Computed values

Calculations on SiO2 (001) [P41212] on top of α-GaGeTe (0001) with r2SCAN+rVV10 with HSE06 band edges yield a band offset VBM(SiO2) − VBM(GaGeTe) of -4.30 eV and a band offset CBM(SiO2) − CBM(GaGeTe) of 2.45 eV. Calculations on orthorhombic InVO4 (010) on top of hexagonal MoS2 (0001) with r2SCAN+rVV10 with HSE06 band edges yield a band offset VBM(InVO4) − VBM(MoS2) of -3.73 eV and a band offset CBM(InVO4) − CBM(MoS2) of -0.528 eV. With r2SCAN+rVV10 with HSE06 band edges, we obtain for double perovskite Ca3WO6 (001) on top of hexagonal CuAlO2 (10-10) a band offset VBM(Ca3WO6) − VBM(CuAlO2) of -1.77 eV and a band offset CBM(Ca3WO6) − CBM(CuAlO2) of -0.65 eV. Calculations on cubic PbTe (110) on top of orthorhombic Ag2O3 (110) with r2SCAN+rVV10 with HSE06 band edges yield a band offset VBM(PbTe) − VBM(Ag2O3) of 1.47 eV. With HSE06 hybrid DFT, we obtain for cubic GaSb (110) on top of tetragonal InGaAs2 (112) [zincblende (110)], fit 2 (remark: not checked against measurements) a band offset VBM(GaSb) − VBM(InGaAs2) of 0.60 eV and a band offset CBM(GaSb) − CBM(InGaAs2) of 0.66 eV. Calculations on cubic RuSi (100) on top of cubic SiC2N4 (100) with r2SCAN+rVV10 with HSE06 band edges yield a band offset VBM(RuSi) − VBM(SiC2N4) of 1.75 eV and a band offset CBM(RuSi) − CBM(SiC2N4) of -3.12 eV. Calculations on Fm-3m CaF2(111) on Pnma BaCO3(100) with r2SCAN+rVV10 with HSE06 band edges yield a band offset VBM(CaF2) − VBM(BaCO3) of -2.28 eV and a band offset CBM(CaF2) − CBM(BaCO3) of 0.943 eV. With r2SCAN+rVV10 with HSE06 band edges, we obtain for monoclinic Cs2PaF7 (001) on top of cubic C (100) a band offset VBM(Cs2PaF7) − VBM(C) of -3.34 eV and a band offset CBM(Cs2PaF7) − CBM(C) of -2.80 eV. With r2SCAN+rVV10 with HSE06 band edges, we obtain for monoclinic InTaO4 (110) on top of C-type Gd2O3 (110) (remark: 4f levels left out) a band offset VBM(InTaO4) − VBM(Gd2O3) of -0.45 eV and a band offset CBM(InTaO4) − CBM(Gd2O3) of -0.48 eV. With r2SCAN+rVV10 with HSE06 band edges, we obtain for P63/mmc MgMoN2(0001) on Fm-3m RbBr(100) a band offset VBM(MgMoN2) − VBM(RbBr) of 5.63 eV and a band offset CBM(MgMoN2) − CBM(RbBr) of 1.55 eV. With r2SCAN+rVV10 with HSE06 band edges, we obtain for rhombohedral KPrS2 (10-14) on top of cubic InP (110) (remark: 4f levels left out) a band offset VBM(KPrS2) − VBM(InP) of -1.11 eV and a band offset CBM(KPrS2) − CBM(InP) of 0.580 eV. With r2SCAN+rVV10 with HSE06 band edges, we obtain for F-43m CdS(110) on Pnma SnS(100) a band offset VBM(CdS) − VBM(SnS) of -1.29 eV and a band offset CBM(CdS) − CBM(SnS) of -0.406 eV. In the lab, the interface of SnS with CdS shows a valence band offset of 1.59 eV (SnS's edge is the higher, film, chemical bath SnS on chemical bath CdS, XPS) and a conduction band offset of 0.24 eV (SnS's edge is the higher, film, electrodeposited SnS; from valence offset and gaps, XPS).